First-principles data

[r²SCAN+U+rVV10] Mn₂LiI₆ [P-31m]: magnitude of the spin contribution to the manganese magnetic moment in the presence of SOC = 4.52 μB, total spin moment M_spin with spin–orbit coupling (SOC) = 9.16 μB per formula unit
[DFT-r2SCAN] PdGdSbO₆ [P312]: magnitude of the spin contribution to the gadolinium magnetic moment in the presence of SOC = 6.85 μB, total spin moment M_spin with spin–orbit coupling (SOC) = 6.97 μB per formula unit
[r²SCAN+U] MnFrP₄O₁₂ [P2₁]: magnitude of the spin contribution to the manganese magnetic moment in the presence of SOC = 3.36 μB, total spin moment M_spin with spin–orbit coupling (SOC) = 4.00 μB per formula unit
[DFT-r2SCAN] Na2PuO4 [Pbam]: magnitude of the spin contribution to the plutonium magnetic moment in the presence of SOC = 1.71 μB, total spin moment M_spin with spin–orbit coupling (SOC) = 1.87 μB per formula unit
[DFT-r2SCAN] SnCu₄Cr [F-43m]: magnitude of the spin contribution to the chromium magnetic moment in the presence of SOC = 3.75 μB, total spin moment M_spin with spin–orbit coupling (SOC) = 3.98 μB per formula unit
[DFT-r2SCAN] Nb2CoPt5 [Amm2]: magnitude of the spin contribution to the cobalt magnetic moment in the presence of SOC = 1.90 μB
[DFT-r2SCAN] Pu₂AgNa₃S₆ [C2/m]: magnitude of the spin contribution to the plutonium magnetic moment in the presence of SOC = 3.85 μB, total spin moment M_spin with spin–orbit coupling (SOC) = 7.73 μB per formula unit
[DFT-r2SCAN] Ti2CrFeIr2Al2 [P-4m2]: magnitude of the spin contribution to the chromium magnetic moment in the presence of SOC = 2.82 μB, magnitude of the spin contribution to the iron magnetic moment in the presence of SOC = 1.75 μB